Simulation summary

compound  symmetry  case  functional  result
VNiAs  Pnma, no. 62  under uniaxial strain of +1% in the [100] direction  PBEsol+DMFT  Sommerfeld coefficient γ 3.711 mJ/(mol K²)
Sr3AuI3  P21/m, no. 11  -  r2SCAN+rVV10  energy above hull (E_hull) 33 meV per atom; E_coh per atom 3.45 eV per atom; density of states at the Fermi energy 0.13 per eV per atom; bare Sommerfeld coefficient 2.17 mJ/(mol K²); mass per unit volume 5.00 g cm⁻³; SOC-corrected formation energy -1.450 eV per atom
BaCaMg2Pd  P4/mmm, no. 123  -  r²SCAN  energy above hull (E_hull) 79 meV per atom; E_coh per atom 2.64 eV per atom; density of states at the Fermi energy 0.59 per eV per atom; bare Sommerfeld coefficient 7.00 mJ/(mol K²); mass per unit volume 3.59 g cm⁻³
RuSn  Pm-3m, no. 221  -  PBEsol+DMFT  Sommerfeld coefficient γ 0.972 mJ/(mol K²)